First-principles data

Within HSE, Co19PdB8P4 (C2/m) is found to have a density of states within about 0.4 eV of the Fermi level of 0.180 states/eV per atom, a spin polarisation near the Fermi level of 5.32 % and a largest spin moment on one atom of 1.687 μB.
BaCa4Bi2O2 (Pmm2) was studied in GGA-PBEsol, where its bulk modulus equals 50 GPa.
4H-tin disulfide (uniaxial strain ε = -1% along [11-20]) was studied in HSE06+D3, where its calculated smallest direct gap equals 2.542 eV, its median energy of the optical transitions equals 6.789 eV, its energy relative to the unstrained cell equals 0.954 meV/atom and its uniaxial stress, positive in tension equals -1.263 GPa. In the lab, unstrained SnS2 (CdI2 type, P-3m1) shows a smallest direct gap of 2.88 eV (single crystal, forbidden direct transitions, optical absorption).
the Rh2Pt(100) surface (I4/mmm) (slab thickness = 6.8 Å) was studied in HSE, where its density of states within about 0.2 eV of the Fermi level equals 0.978 states/eV per atom.
KOsCl6 (C2/c) was studied in r²SCAN+rVV10, where its hole mass (at 22° from the normal to the bc plane) equals 2.9 m_e, its hole mass (along b) equals 5.6 m_e and its hole mass (at 18° from [10−1]) equals 7.5 m_e.
the Mn2Ru3Sn(0001) surface (P-3m1) was studied in RPBE, where its adsorption energy of N by RPBE equals -0.84 eV, its adsorption energy of O by RPBE equals -0.40 eV and its adsorption energy of N less that of O by RPBE equals -0.44 eV.
SnS (P-1) was studied in r²SCAN+rVV10 shifted to the HSE06 gap, where its refractive index at 589 nm (at 36° from b) equals 4.35, its refractive index at 589 nm (at 48° from c) equals 4.64 and its refractive index at 589 nm (at 31° from a) equals 5.02.
Within GGA-PBEsol, V5Ir (Cmmm) is found to have a volume of 13.0 Å³ per atom.